First-principles data

Compound & Space group & System & Theory & Remark & Surface energy per unit area [J/m2] \\
\hline
CdIn2S4 & Fd-3m & (310) surface, ending in half a plane of InS2 over S & r2SCAN & - & 0.55 \\
BaPPt & P2_13 & (100) surface, BaPt-terminated, with P beneath & r2SCAN & - & 0.81 \\
SrSn3Se4 & Pm-3m & (210) surface & r2SCAN+rVV10 & - & 0.45 \\
Cu3Ir & P6_3/mmc & (10-10) surface, film thickness 13.4 Å & optB88-vdW & doubtful: it includes the strain energy of another functional's geometry & 2.09 \\
InTiZn2 & P4/mmm & (221) surface & r2SCAN & - & 1.49 \\
Au2Cu3InSn6 & P-3m1 & (10-10) surface, film thickness 11.2 Å & PET-OMat-S (machine-learned potential) & - & 0.54 \\
LaYRhCu & F-43m & (110) surface, 7.4 Å film & PBEsol & - & 1.04 \\
Ni5Pd2 & Ibam & (130) surface & r2SCAN & - & 1.74 \\
C5Mo3Zr2 & P-6m2 & (20-21) surface & r2SCAN & - & 2.77 \\
La3O6Sc & R-3 & (21-34) surface & r2SCAN & - & 0.95 \\
Al3Nb2Ni & P6_3/mmc & (10-10) surface, film thickness 13.3 Å & HSE06 & doubtful: it includes the strain energy of another functional's geometry & 2.30 \\
MoRuGe4 & P21/m & (010) surface, 3.5 Å film & PET-OMAD-S (machine-learned potential) & - & 1.51 \\
LaOSe & I41/acd & (001) surface & r2SCAN & may be polar & 1.54 \\
Al8B4C3 & R-3c & (11-23) surface & r2SCAN & may be polar & 1.74 \\
Li4Ca3Si2N6 & C2/m & (100) surface & r2SCAN+rVV10 & - & 1.50 \\
CsO8P2Ta & C2/m & (101) surface, O-terminated, with O and 2 O beneath & r2SCAN & - & 0.65 \\